formula; symmetry; functional; result
CaF2-type platinum dialuminide; -; DFT-PBEsol; intrinsic resistivity at 300 K 6.8 micro-ohm cm
Ga2Mg; Pnma, no. 62; DFT-r2SCAN; magnetization M 0.00 Bohr magnetons per atom